Simulation summary

At the r²SCAN+rVV10 level, Ga3Se4 in Amm2 shows a total magnetic moment per atom of 0.00 μB per atom.
According to r²SCAN+U, V5O12 in P2_1/c (remark: the magnetic order is undecided) has a total magnetic moment per atom of 0.06 μB per atom.
According to r²SCAN, GaIrCoHf in F-43m has a total magnetic moment per atom of 0.00 μB per atom.
According to r²SCAN, antiperovskite TlTi3N has a total magnetic moment per atom of 0.00 μB per atom.
According to r²SCAN, Co5W3B2 in Cmmm (remark: the magnetic order is undecided) has a total magnetic moment per atom of 0.00 μB per atom.
According to r²SCAN, TcKCsO4 in P2_1/m has a total magnetic moment per atom of 0.14 μB per atom.
At the PBEsol level, the (11-20) surface of CsReF6 in R-3 (4.0 Å film) shows a total magnetic moment per atom of 0.25 μB per atom.
At the r²SCAN level, V2Sn2TiS6 in C2/m shows a total magnetic moment per atom of 0.00 μB per atom.
At the r²SCAN level, CrLiKO4 in Cc shows a total magnetic moment per atom of 0.00 μB per atom.
According to r²SCAN+U+rVV10, CuCoO5As in P-1 has a total magnetic moment per atom of 0.00 μB per atom.
According to r²SCAN+rVV10, L10 CdPt has a total magnetic moment per atom of 0.00 μB per atom.
At the PBEsol level, FeIr4In3 in P4/mmm (on the lattice of FeIr4Al3) shows a total magnetic moment per atom of 0.49 μB per atom.
According to r²SCAN, RuRa2LiO6 in Fm-3m has a total magnetic moment per atom of 0.10 μB per atom.
According to r²SCAN+U, CuTlF6 in R-3 has a total magnetic moment per atom of 0.00 μB per atom.
According to HSEsol, manganese aluminum boride MAB phase in Cmmm (+1% equibiaxial strain in (001)) (remark: doubtful: the run may have ended in a false, metastable or unconverged electronic or spin state) has a total magnetic moment per atom of 0.20 μB per atom.
According to PBEsol, Co5Zr in F-43m (uniaxial strain ∥ [111]: -1.2%) has a total magnetic moment per atom of 1.07 μB per atom.